beta-Ga2O3 in No. 12, zinc–carbon defect pair (ZnGa–CO) by PBE0 (remark: the host may rearrange around C_O–Zn_Ga(+5); C_O–Zn_Ga(+5) may not be converged) => (+5/+3) thermodynamic transition level above the valence band edge 2.13 eV
orthorhombic thallium silver telluride TlAgTe in No. 62, strontium-for-silver substitution (SrAg) by DD-RSH-CAM => (+1/0) thermodynamic transition level above the valence band edge 1.07 eV, (+1/0) thermodynamic transition level below the conduction band edge 0.00 eV
type-II clathrate Ge, substitutional gallium (GaGe), on the 96g position, fractional coordinates 0.07, 0.07, 0.37 by r2SCAN with HSE06 band edges => (0/−1) thermodynamic transition level above the valence band edge 0.26 eV, (0/−1) thermodynamic transition level below the conduction band edge 1.16 eV [measured: Ge (diamond, Fd-3m): defect level above the valence band 0.0108 eV (for Ga, acceptor), defect level above the valence band 0.011 eV (for Ga, acceptor)]
tetragonal Mg2TeSe in No. 122, bromine-for-selenium substitution (BrSe) by hybrid DFT (HSE06) (remark: further charges may be stable) => (+1/−1) thermodynamic transition level above the valence band edge 3.20 eV, (+1/−1) thermodynamic transition level below the conduction band edge 0.07 eV
tetragonal silver magnesium indium selenide AgMg2InSe4 in No. 121, indium monovacancy (VIn) by hybrid DFT (HSE06) (remark: further charges may be stable) => (+2/+1) thermodynamic transition level above the valence band edge 0.42 eV, (+2/+1) thermodynamic transition level below the conduction band edge 1.79 eV, (+1/0) thermodynamic transition level above the valence band edge 0.79 eV, (+1/0) thermodynamic transition level below the conduction band edge 1.42 eV
monoclinic strontium scandium phosphide Sr3ScP3 in No. 14, manganese-for-scandium substitution (MnSc) by hybrid DFT (HSE06) => (+2/+1) thermodynamic transition level above the valence band edge 0.06 eV, (+2/+1) thermodynamic transition level below the conduction band edge 2.29 eV, (+1/0) thermodynamic transition level above the valence band edge 0.34 eV, (+1/0) thermodynamic transition level below the conduction band edge 2.01 eV, (0/−1) thermodynamic transition level above the valence band edge 0.84 eV, (0/−1) thermodynamic transition level below the conduction band edge 1.51 eV
glassy La2Hf2O7, molybdenum-for-hafnium substitution (MoHf), site-to-site average by DFT (r2SCAN) (remark: the same calculation in HSE06 failed its lab check; a learned potential made the glass) => (+2/+1) thermodynamic transition level above the valence band edge 1.77 eV, (+1/0) thermodynamic transition level above the valence band edge 2.42 eV, (0/−1) thermodynamic transition level above the valence band edge 2.96 eV
hexagonal ScAlCO in No. 186, oxygen monovacancy (VO) by hybrid DFT (HSE06) => (+2/+1) thermodynamic transition level above the valence band edge 0.25 eV, (+2/+1) thermodynamic transition level below the conduction band edge 1.93 eV, (+1/0) thermodynamic transition level above the valence band edge 0.73 eV, (+1/0) thermodynamic transition level below the conduction band edge 1.44 eV
SrMg3SiN4 in I41/a, Mg on Sr's site by DD-RSH-CAM => (0/−1) thermodynamic transition level above the valence band edge 3.91 eV, (0/−1) thermodynamic transition level below the conduction band edge 0.50 eV, (−1/−2) thermodynamic transition level above the valence band edge 4.24 eV, (−1/−2) thermodynamic transition level below the conduction band edge 0.17 eV
tetragonal silver copper aluminum telluride AgCuAl2Te4 in No. 82, copper monovacancy (VCu) by DD-RSH-CAM => (0/−1) thermodynamic transition level above the valence band edge 0.08 eV, (0/−1) thermodynamic transition level below the conduction band edge 2.47 eV
alpha-GaN, scandium–beryllium defect pair (ScGa–BeGa) by hybrid DFT (HSE06) => (0/−1) thermodynamic transition level above the valence band edge 0.46 eV, (0/−1) thermodynamic transition level below the conduction band edge 2.73 eV
orthorhombic TlLaGeSe4 in No. 61, nitrogen-for-selenium substitution (NSe), Wyck. 8c, x/a = 0.09, y/b = 0.66, z/c = 0.7 by hybrid DFT (HSE06) => (+1/−1) thermodynamic transition level above the valence band edge 0.32 eV, (+1/−1) thermodynamic transition level below the conduction band edge 1.67 eV
tetragonal barium calcium telluride BaCaTe4 in No. 125, bromine-for-tellurium substitution (BrTe) by DD-RSH-CAM => (0/−1) thermodynamic transition level above the valence band edge 0.15 eV, (0/−1) thermodynamic transition level below the conduction band edge 0.83 eV
wurtzite-stannite Cu2CdGeS4, interstitial hydrogen (H_i) by r2SCAN with HSE06 band edges => (+1/−1) thermodynamic transition level above the valence band edge 1.14 eV, (+1/−1) thermodynamic transition level below the conduction band edge 0.53 eV
post-perovskite MgGeO3 in Cmcm, Mg on Ge's site by r2SCAN with HSE06 band edges (remark: further charges may be stable) => (−1/−2) thermodynamic transition level above the valence band edge 1.84 eV, (−1/−2) thermodynamic transition level below the conduction band edge 2.89 eV
MgGeN2 in I-42d, Gd on Mg's site by hybrid DFT (HSE06) (remark: 4f levels left out) => (+1/0) thermodynamic transition level above the valence band edge 3.91 eV, (+1/0) thermodynamic transition level below the conduction band edge 0.05 eV
monoclinic LiCuCO3 in No. 14, copper self-interstitial (Cu_i) by hybrid DFT (HSE06) (remark: further charges may be stable) => (+1/−1) thermodynamic transition level above the valence band edge 1.80 eV, (+1/−1) thermodynamic transition level below the conduction band edge 1.76 eV
diamond cubic Si in Fd-3m, Co on Si's site by r2SCAN with HSE06 band edges => (+1/0) thermodynamic transition level above the valence band edge 0.27 eV, (+1/0) thermodynamic transition level below the conduction band edge 0.87 eV, (0/−1) thermodynamic transition level above the valence band edge 0.82 eV, (0/−1) thermodynamic transition level below the conduction band edge 0.33 eV [measured: Si (Fd-3m): defect level above the valence band 0.41 eV (for Co, donor, substitutional), defect level above the valence band 377 meV, or 0.377 eV (single crystal, for Co, donor, thermal emission activation energy, dark capacitance/current transients), defect level above the valence band 0.39 eV (for Co, acceptor), defect level below the conduction band 0.217 eV (single crystal, for Co, acceptor, substitutional, one of two acceptor levels)]
cubic La2O3, magnesium-for-lanthanum substitution (MgLa), Wyck. 8a, frac. coords. 0 0 0 by r2SCAN with HSE06 band edges => (+2/+1) thermodynamic transition level above the valence band edge 0.70 eV, (+2/+1) thermodynamic transition level below the conduction band edge 4.22 eV, (+1/−1) thermodynamic transition level above the valence band edge 1.16 eV, (+1/−1) thermodynamic transition level below the conduction band edge 3.76 eV
Y6WO12 in R-3, interstitial O by r2SCAN with HSE06 band edges => (+2/+1) thermodynamic transition level above the valence band edge 0.61 eV, (+2/+1) thermodynamic transition level below the conduction band edge 3.92 eV, (+1/0) thermodynamic transition level above the valence band edge 1.14 eV, (+1/0) thermodynamic transition level below the conduction band edge 3.39 eV, (0/−2) thermodynamic transition level above the valence band edge 1.82 eV, (0/−2) thermodynamic transition level below the conduction band edge 2.71 eV
orthorhombic magnesium mercury sulfide MgHg2S3 in No. 36, magnesium monovacancy (VMg) by r2SCAN+rVV10 with HSE06 band edges (remark: further charges may be stable) => (+4/+2) thermodynamic transition level above the valence band edge 0.41 eV, (+4/+2) thermodynamic transition level below the conduction band edge 1.34 eV, (+2/0) thermodynamic transition level above the valence band edge 0.83 eV, (+2/0) thermodynamic transition level below the conduction band edge 0.92 eV, (0/−2) thermodynamic transition level above the valence band edge 1.01 eV, (0/−2) thermodynamic transition level below the conduction band edge 0.74 eV
witherite (BaCO3) in Pnma, Na on Ba's site by r2SCAN with HSE06 band edges (remark: further charges may be stable) => (0/−1) thermodynamic transition level above the valence band edge 1.77 eV, (0/−1) thermodynamic transition level below the conduction band edge 4.50 eV
hexagonal BaZn(BO3)F in No. 174, aluminum-for-zinc substitution (AlZn) by r2SCAN with HSE06 band edges => (+1/−1) thermodynamic transition level above the valence band edge 4.97 eV, (+1/−1) thermodynamic transition level below the conduction band edge 0.50 eV
γ-Sr2GeSe4, interstitial hydrogen (H_i) by DD-RSH-CAM => (+1/−1) thermodynamic transition level above the valence band edge 2.36 eV, (+1/−1) thermodynamic transition level below the conduction band edge 0.93 eV